Computed values

AMSET (on r2SCAN's bands) predicts that In7P5S3 (space group R3m) (light: lamp, lifetime: 1, gap: HSE06, bands: semilocal) has an electron drift mobility in the PV cell of 486.7 cm²/(V s) and a μp in the cell of 48.2 cm²/(V s).